Calculated properties

crystal; symmetry; functional; result
Ga4TeSeS2; #156; LDA; "cell volume V 187.6 Å³; number of atoms in the cell 8; volume per atom 23.45 Å³"
lithium aluminum oxide (LiAlO2); #122; vdW-DF; "cell volume V 171.7 Å³; number of atoms in the cell 16; volume per atom 10.73 Å³"
ScInN2; #227; r²SCAN; "cell volume V 768.4 Å³; number of formula units Z 16"
KNaPdO2; #44; r2SCAN+rVV10; cell volume V (Z = 2) 144.6 Å³
PbLiSeF; P4/nmm; r²SCAN; cell volume V (8 atoms) 153.0 Å³
HfZrS2Te2; P-3m1; optB88-vdW; "cell volume V 159.3 Å³; number of formula units Z 1"
Hf2ZrSiO8; #25; GGA-PBE; "cell volume V (12 atoms) 130.8 Å³; volume per atom 10.90 Å³"
SrLaAg2Ge2; #164; r²SCAN; "cell volume V 149.9 Å³; number of atoms in the cell 6"
AlGeS3; R-3; optB86b-vdW; "cell volume V (hexagonal axes, Z = 6) 596.7 Å³; volume per atom 19.89 Å³"
B2 nickel monoaluminide; -; PW91; cell volume V (Z = 1) 24.20 Å³
Sc2MnFeO6; #225; GGA-PBE; cell volume V (Z = 4) 410.5 Å³
C2H5N3NaO4PS; P-1; r2SCAN+rVV10; "cell volume V 377.4 Å³; number of atoms in the cell 34; volume per atom 11.10 Å³"
Na2CuBeAl3Si2; Imm2; r²SCAN; "cell volume V 323.8 Å³; number of atoms in the cell 18; volume per atom 17.99 Å³"
ordered ZnSe0.25Te0.75; #121; GGA-PBE; "cell volume V 458.1 Å³; number of atoms in the cell 16"
D019 Co3Pt; P63/mmc; GGA-PBE; cell volume V (8 atoms) 97.92 Å³
hcp Hf; P63/mmc; GGA-PBE; cell volume V (2 atoms) 45.66 Å³